Computed values

With r2SCAN's bands fitted to HSE06's (with spin-orbit coupling), we obtain for MgCd3Sb8 (C222) (temperature: 300, bands: hse06, doping: 19) a band gap of the bands used, in HSE06 with spin-orbit coupling, negative for an overlap of 0.62 eV. Calculations on TaScCa₂N₄ (#10) with DFT-r2SCAN yield an energy above hull of 24 meV/atom, a cohesive energy of 6.04 eV/atom, a density of 6.04 g/cm³ and a formation energy with spin-orbit coupling of -1.629 eV/atom. Calculations on Sn₂HfTe₆ (#164) with r2SCAN+D3(BJ) yield a lowest optical phonon at the zone centre (negative if imaginary) of 14.42 cm⁻¹. Calculations on LiAuI4 (P21/c) with r2SCAN+rVV10 yield a mean phonon frequency (Li) of 196 cm-1, a mean phonon frequency (Au) of 101 cm-1 and a mean phonon frequency (I) of 82 cm-1. With DFT-PBEsol, we obtain for ordered KTa₀.₂₅Nb₀.₇₅N₂ (#81) an energy of formation of -0.92 eV per atom. With r2SCAN+rVV10, we obtain for GdTaO₄(001) (P2/c) on a CaF₂(110) (Fm3̄m) substrate a work of separation of 1.07 J/m², a shortest distance across of 2.16 Å and an interface dipole of 1.62 eV. Calculations on Pd4InAl3 (R-3m) with DFT-r2SCAN yield a colour CIELAB (L*) of 71, a colour CIELAB (a*) of 35, a colour CIELAB (b*) of 11 and a colour CIELAB (C*) of 37. Calculations on copper selenophosphate (#121) with DFT-r2SCAN yield a mean electron mass of 0.36 electron masses. Calculations on SnPdTb (#62) with DFT-r2SCAN yield an interband ε2 (3 eV) of 10 and an interband ε2 (5 eV) of 8.4. Calculations on C₈H₆S₂ (#14) with r2SCAN+rVV10 yield a field gradient Vzz (S) of 16.5 ×10²¹ V/m², a field gradient's asymmetry (S) of 0.53, a quadrupole coupling size (S) of 27.6 MHz and a highest NQR line (S) of 14.4 MHz. Calculations on the (11-23) surface of CaMg3(CO3)4 (R32) (ending in O over 2 O, O and Ca, from the bulk band edges) with DFT-HSE06 yield a surface ionization energy of 7.90 eV. With r2SCAN+D3(BJ), we obtain for lithium triniobate (#15) a hole mass (harmonic mean over directions) of 1.912 m_e. Calculations on sodium peroxide (#64) with TASK yield a hole mass (harmonic mean over directions) of 3.186 m_e. With DFT-HSE06, we obtain for luzonite-type In₀.₂₅Ga₀.₇₅P a calculated least direct gap of 2.05 eV. Calculations on Sn₅MgTe₆ (#12) with r2SCAN+rVV10 yield a highest phonon frequency of 181 cm-1 and a highest longitudinal phonon frequency at gamma of 179 cm-1. With DFT-r2SCAN, we obtain for AlZn₃Mg₂ (#166) an energy of formation of -0.10 eV per atom.